InGaV2O6 (#13) was studied in r2SCAN+U, where its unit cell volume (80 atoms) equals 912.8 Å³. A-type Sc2O3 was studied in MACE-MPA-0 (machine-learned potential), where its unit cell volume (5 atoms) equals 56.28 Å³. Within PBEsol, AgAuSn (#216) is found to have a unit cell volume of 261.1 Å³ and a number of formula units Z of 4. Within r2SCAN+rVV10, C10H10CoN12O2 (P21/c) is found to have a cell volume V of 674.8 Å³, a number of atoms in the cell of 70 and a volume per atom of 9.640 Å³. Sc4AgAl3 (#139) was studied in LDA, where its volume of the conventional unit cell (16 atoms) equals 296.7 Å³. Within r2SCANh, LaVI5O16 (P21/c) is found to have a volume of the unit cell (92 atoms) of 1420 Å³. Within HSE06, CuZnHgBS4 (I-4) is found to have a volume of the conventional unit cell of 288.1 Å³ and a number of atoms in the cell of 16. Y3Pt (#62) was studied in MACE-MPA-0 (machine-learned potential), where its volume of the unit cell (Z = 4) equals 447.6 Å³ and its volume per atom equals 27.97 Å³. Bi2InGaO6 (P-3m1) was studied in LDA, where its unit cell volume equals 146.0 Å³, its number of formula units Z equals 1 and its volume per atom equals 14.60 Å³. Rb2AuCl (#63) was studied in PBEsol, where its unit-cell volume equals 566.9 Å³, its number of atoms in the cell equals 16 and its volume per atom equals 35.43 Å³. Within r2SCAN, LaMn2Ni3 (#191) is found to have a unit cell volume (Z = 3) of 284.8 Å³. Ca2AuPd (#225) was studied in PBEsol, where its unit cell volume (Z = 4) equals 349.5 Å³.